- Ba3MgSn3 in C2/m, monoclinic: r2SCAN volume of the unit cell 1029 Å³, number of formula units Z 4